Calculated properties

intermetallic Co3Ir (#187); MACE-MPA-0 (machine-learned potential); average volume per atom: 12.1 Å3/atom
lithium chromium osmium oxide (Li4CrOsO6) (#5); r2SCAN+U; average volume per atom: 8.8 Å3/atom